NaLiGeTeO6 (R3) (+1% biaxial strain in the (0001) plane) was studied in HSE, where its strain normal to the (0001) plane equals -0.476 %.
Within r²SCAN, hexagonal diamond Sn (-1% (0001) biaxial strain) is found to have a strain normal to the (0001) plane of 0.436 %.